DFT results

formula  space group  functional  remark  bulk over shear modulus  longitudinal sound speed [km/s]  transverse sound speed [km/s]  mean sound speed [km/s]  Debye temperature [K]  minimum lattice thermal conductivity [W/(m K)]  expt.
As2Hf6V  #189  r²SCAN  metallic, and in good metals electrons carry most of the heat  2.41  4.12  2.13  2.39  265  0.65  -
As2BaO8V  #12  r²SCAN+U  -  1.44  5.03  3.02  3.34  409  1.0  -
V5W2Cr2  P-1  r²SCAN  metallic, and in good metals electrons carry most of the heat  2.30  5.24  2.75  3.07  383  1.0  -
AuCoNSr2  #123  r²SCAN  metallic, and in good metals electrons carry most of the heat  1.86  4.10  2.29  2.55  276  0.64  -
MnNa2O7P2  #2  r²SCAN+U  -  1.54  5.39  3.18  3.53  458  1.2  -
BOS  #1  r²SCAN+rVV10  -  1.99  5.18  2.84  3.17  385  1.0  -
orthorhombic Sb2Se3  -  r²SCAN+rVV10  -  1.93  2.48  1.37  1.53  147  0.30  Debye temperature = 240 K (80 K)
CaKO9P3  #188  r²SCAN  -  2.13  5.55  2.98  3.33  403  1.1  -